First-principles data

compound  symmetry  functional  result
Al2O3  Pbca  r²SCAN  n(Al 3p) per atom summed over filled states 0.7; occupied Al 3p band centre relative to the VBM -3.81 eV; n(O 2p) per atom summed over filled states 5.2; occupied O 2p band centre relative to the VBM -2.60 eV
Nb$_{2}$Ru$_{3}$Pd$_{3}$  Pmmm  r²SCAN  n(Nb 4d) per atom summed over filled states 4.0; DOS-weighted average of E − E$_{F}$ over occupied Nb 4d states -3.05 eV; n(Ru 4d) per atom summed over filled states 7.3; DOS-weighted average of E − E$_{F}$ over occupied Ru 4d states -2.54 eV; n(Pd 4d) per atom summed over filled states 9.1; DOS-weighted average of E − E$_{F}$ over occupied Pd 4d states -3.83 eV
ScRuSb$_{2}$  P4/nmm  r²SCAN  n(Sc 3d) per atom summed over filled states 1.8; DOS-weighted average of E − E$_{F}$ over occupied Sc 3d states -2.27 eV; n(Ru 4d) per atom summed over filled states 7.6; DOS-weighted average of E − E$_{F}$ over occupied Ru 4d states -2.40 eV; n(Sb 5s) per atom summed over filled states 1.6; DOS-weighted average of E − E$_{F}$ over occupied Sb 5s states -9.69 eV
La2MgNiBi  P4/mmm  r²SCAN+rVV10  n(Bi 6s) per atom summed over filled states 1.7; DOS-weighted average of E − E$_{F}$ over occupied Bi 6s states -10.64 eV; n(Bi 6p) per atom summed over filled states 3.9; DOS-weighted average of E − E$_{F}$ over occupied Bi 6p states -2.19 eV
Ca$_{3}$PuS$_{4}$  P4/mmm  r²SCAN  n(Pu 6d) per atom summed over filled states 2.1; n(Pu 5f) per atom summed over filled states 5.6; DOS-weighted average of E − E$_{F}$ over occupied Pu 5f states -0.75 eV; n(S 3p) per atom summed over filled states 5.1; DOS-weighted average of E − E$_{F}$ over occupied S 3p states -4.31 eV
HfGeAs  P4/nmm  r²SCAN  n(As 4p) per atom summed over filled states 3.6; DOS-weighted average of E − E$_{F}$ over occupied As 4p states -2.75 eV
TlAgCeBr$_{6}$  P-31c  r²SCAN+rVV10  n(Ce 4f) per atom summed over filled states 1.0; occupied Ce 4f band centre relative to the VBM -1.44 eV; n(Br 4p) per atom summed over filled states 5.3; occupied Br 4p band centre relative to the VBM -2.22 eV
YPd2Ga3  P6/mmm  r²SCAN  n(Y 4d) per atom summed over filled states 1.9; DOS-weighted average of E − E$_{F}$ over occupied Y 4d states -2.37 eV; n(Pd 4d) per atom summed over filled states 9.3; DOS-weighted average of E − E$_{F}$ over occupied Pd 4d states -3.63 eV; n(Ga 4s) per atom summed over filled states 1.0; DOS-weighted average of E − E$_{F}$ over occupied Ga 4s states -7.23 eV
ordered Mn$_{2}$Se$_{2.5}$S$_{0.5}$  C2/m  r²SCAN  n(Mn 3d) per atom summed over filled states 5.3; DOS-weighted average of E − E$_{F}$ over occupied Mn 3d states -3.62 eV; n(Se 4p) per atom summed over filled states 4.7; DOS-weighted average of E − E$_{F}$ over occupied Se 4p states -2.98 eV; n(S 3p) per atom summed over filled states 5.0; DOS-weighted average of E − E$_{F}$ over occupied S 3p states -4.09 eV
Ag$_{3}$AuF$_{12}$  P-1  r²SCAN  n(Ag 4d) per atom summed over filled states 9.1; DOS-weighted average of E − E$_{F}$ over occupied Ag 4d states -2.85 eV; n(Au 5d) per atom summed over filled states 7.9; DOS-weighted average of E − E$_{F}$ over occupied Au 5d states -6.46 eV; n(F 2p) per atom summed over filled states 5.5; DOS-weighted average of E − E$_{F}$ over occupied F 2p states -3.44 eV
K$_{3}$WO(SH)S$_{3}$  Pmn2$_{1}$  r²SCAN+rVV10  n(K 3p) per atom summed over filled states 6.0; occupied K 3p band centre relative to the VBM -12.39 eV; n(W 5d) per atom summed over filled states 4.1; occupied W 5d band centre relative to the VBM -3.51 eV; n(O 2p) per atom summed over filled states 4.7; occupied O 2p band centre relative to the VBM -3.58 eV
Ni$_{3}$Pt$_{13}$  Amm2  r²SCAN  n(Ni 3d) per atom summed over filled states 8.6; DOS-weighted average of E − E$_{F}$ over occupied Ni 3d states -2.28 eV; n(Pt 5d) per atom summed over filled states 9.0; DOS-weighted average of E − E$_{F}$ over occupied Pt 5d states -3.50 eV
Ta$_{2}$NiRu$_{5}$B$_{2}$  P4/mbm  r²SCAN  n(Ta 5d) per atom summed over filled states 3.7; DOS-weighted average of E − E$_{F}$ over occupied Ta 5d states -3.26 eV; n(Ni 3d) per atom summed over filled states 8.6; DOS-weighted average of E − E$_{F}$ over occupied Ni 3d states -2.25 eV; n(Ru 4d) per atom summed over filled states 7.2; DOS-weighted average of E − E$_{F}$ over occupied Ru 4d states -3.25 eV
Y4RuSb  C2/c  r²SCAN  n(Sb 5p) per atom summed over filled states 3.9; DOS-weighted average of E − E$_{F}$ over occupied Sb 5p states -3.10 eV
YSc$_{2}$PtAu$_{2}$In$_{3}$  Amm2  r²SCAN  n(Y 4d) per atom summed over filled states 2.2; DOS-weighted average of E − E$_{F}$ over occupied Y 4d states -2.55 eV; n(Sc 3d) per atom summed over filled states 1.8; DOS-weighted average of E − E$_{F}$ over occupied Sc 3d states -1.97 eV; n(Pt 5d) per atom summed over filled states 9.0; DOS-weighted average of E − E$_{F}$ over occupied Pt 5d states -3.55 eV
PbCdOF2  Cmcm  r²SCAN+rVV10  n(O 2p) per atom summed over filled states 5.1; occupied O 2p band centre relative to the VBM -2.04 eV; n(F 2p) per atom summed over filled states 5.7; occupied F 2p band centre relative to the VBM -3.73 eV